compound  symmetry  system  theory  remark  result
La3Ni13B2  P6/mmm, hexagonal  dilute O at the B position (OB)  DFT-r2SCAN  -  heat of solution at saturation 4.24 eV; change of volume -0.2 Å³ per solute atom
Sr2Cu2O5  Pbam, orthorhombic  Zn at infinite dilution  DFT-r2SCAN  it replaces Cu  heat of solution at saturation 0.53 eV; change of volume 3.5 Å³ per solute atom
alpha′-FeCo  -  Mg at infinite dilution  DFT-r2SCAN  it replaces Fe  heat of solution at saturation 0.26 eV; change of volume 2.8 Å³ per solute atom
SrNiGe3  I4mm, tetragonal  Sb at infinite dilution  DFT-r2SCAN  it replaces Ge  heat of solution at saturation 0.73 eV; change of volume 10.5 Å³ per solute atom
1T'-MoTe2  -  Al at infinite dilution  r²SCAN+rVV10  it replaces Mo  heat of solution at saturation 1.61 eV; change of volume 8.3 Å³ per solute atom
TiSb2  I4/mcm, tetragonal  Ca at infinite dilution  DFT-r2SCAN  it replaces Ti  heat of solution at saturation 1.56 eV; change of volume 19.3 Å³ per solute atom
L12 Ni3Pt  Pm-3m, cubic  Si at infinite dilution  DFT-r2SCAN  it replaces Ni  heat of solution at saturation 0.30 eV; change of volume 0.6 Å³ per solute atom
L12 CoPt3  -  Si at infinite dilution  DFT-r2SCAN  it replaces Co  heat of solution at saturation 1.25 eV; change of volume 0.5 Å³ per solute atom
ZrMn6Ge6  P6/mmm, hexagonal  Sb at infinite dilution  DFT-r2SCAN  it replaces Ge  heat of solution at saturation 0.46 eV; change of volume 7.0 Å³ per solute atom; solute moment 0.1 μB
SrMnBi2  I4/mmm  dilute Si solute  r²SCAN+rVV10  it replaces Bi  heat of solution at saturation 1.30 eV; change of volume -13.0 Å³ per solute atom
Ta2Ni21B6  Fm-3m, cubic  Sc at infinite dilution  DFT-r2SCAN  it replaces Ta  heat of solution at saturation -0.03 eV; change of volume 1.7 Å³ per solute atom